{"formula": "MgTaCo2", "sg": "P4/mmm", "case": "-0.8% biaxial strain in the (001) plane", "xc": "DFT (LDA)", "magnetic moment [μB per atom]": 0.00}
{"formula": "Eu2TeI2", "sg": "R-3m", "xc": "r2SCAN+rVV10", "magnetic moment [μB per atom]": 2.80}
{"formula": "MnAg3S4", "sg": "I-42m", "case": "(100) slab, 11.2 Å film", "xc": "DFT-r2SCAN", "magnetic moment [μB per atom]": 0.25}
{"formula": "YFe4As12", "sg": "Im-3", "xc": "DFT-r2SCAN", "magnetic moment [μB per atom]": 0.06}
{"formula": "NiTa2O6", "sg": "Pbcn", "xc": "r2SCAN+U", "remark": "the magnetic order is undecided", "magnetic moment [μB per atom]": 0.22}
{"formula": "CaY3Al2", "sg": "Pmma", "xc": "DFT-r2SCAN", "magnetic moment [μB per atom]": 0.00}
{"formula": "Fe3Ga", "sg": "Immm", "xc": "AM05", "magnetic moment [μB per atom]": 1.68}
{"formula": "Mn6Co5Ir", "sg": "Immm", "xc": "DFT-r2SCAN", "magnetic moment [μB per atom]": 2.02}
{"formula": "Be5Se4S", "sg": "I-4m2", "xc": "r2SCAN+rVV10", "magnetic moment [μB per atom]": 0.00}
{"formula": "La2PtSe", "sg": "Cmcm", "xc": "DFT-r2SCAN", "magnetic moment [μB per atom]": 0.00}
{"formula": "Y2CoGe2", "sg": "C2/m", "xc": "DFT-r2SCAN", "magnetic moment [μB per atom]": 0.10}
{"formula": "USiS", "sg": "P4/nmm", "case": "+1.6% biaxial strain in the (001) plane", "xc": "TM", "magnetic moment [μB per atom]": 0.60}
{"formula": "BaMn2PAs", "sg": "I4mm", "case": "(100) slab, 5.7 Å film", "xc": "DFT-PBEsol", "magnetic moment [μB per atom]": 0.93}
{"formula": "Y3Co", "sg": "C2/m", "xc": "DFT-r2SCAN", "magnetic moment [μB per atom]": 0.14}
{"formula": "usovite-type Ba2CaCuCr2F14", "xc": "r2SCAN+U", "magnetic moment [μB per atom]": 0.25}
{"formula": "Mn3Al", "sg": "Fm-3m", "xc": "r2SCAN+SOC", "remark": "not the ground state; doubtful", "magnetic moment [μB per atom]": 2.48}
{"formula": "Ba2MgSe4", "sg": "C222", "xc": "r2SCAN+rVV10", "magnetic moment [μB per atom]": 0.00}
{"formula": "FeCo2", "sg": "I4/mmm", "xc": "DFT-r2SCAN", "magnetic moment [μB per atom]": 2.10}
{"formula": "Co8Pt", "sg": "I4/mmm", "xc": "DFT-r2SCAN", "magnetic moment [μB per atom]": 1.72}
{"formula": "CuZnRhO4", "sg": "Imma", "xc": "r2SCAN+U", "magnetic moment [μB per atom]": 0.00}
{"formula": "CaZrTiN3", "sg": "P3m1", "xc": "r2SCAN+rVV10", "magnetic moment [μB per atom]": 0.00}
{"formula": "LiMg2BTe4", "sg": "I-42m", "xc": "B3LYP", "magnetic moment [μB per atom]": 0.00}
{"formula": "Cu2CdGeTe3Se", "sg": "Cm", "xc": "r2SCAN+rVV10", "magnetic moment [μB per atom]": 0.00}
{"formula": "TaNbMoCr", "sg": "F-43m", "xc": "DFT-r2SCAN", "magnetic moment [μB per atom]": 0.00}
{"formula": "Cu2FeSnS4", "sg": "P-42m", "xc": "DFT-r2SCAN", "magnetic moment [μB per atom]": 0.00}
{"formula": "NaCuF3", "sg": "Pnma", "case": "(100) slab, 11.1 Å film", "xc": "DFT-PBEsol", "remark": "doubtful: two programs disagree under PBEsol", "magnetic moment [μB per atom]": 0.10}
{"formula": "MnFeGe", "sg": "Pmmn", "xc": "optB88-vdW", "magnetic moment [μB per atom]": 1.59}
{"formula": "NbCo2CdP3", "sg": "Amm2", "xc": "r2SCAN+rVV10", "magnetic moment [μB per atom]": 0.00}
{"formula": "La3Ag2In", "sg": "P4/mmm", "xc": "DFT-r2SCAN", "magnetic moment [μB per atom]": 0.00}
{"formula": "RbAlP2", "sg": "P212121", "xc": "DFT-r2SCAN", "magnetic moment [μB per atom]": 0.00}
{"formula": "ZnInGeAs3", "sg": "C222", "xc": "DFT-r2SCAN", "magnetic moment [μB per atom]": 0.00}
{"formula": "Fe4CoSi", "sg": "P4/mmm", "case": "(101) surface, 10.6 Å film", "xc": "DFT-HSE06", "magnetic moment [μB per atom]": 2.14}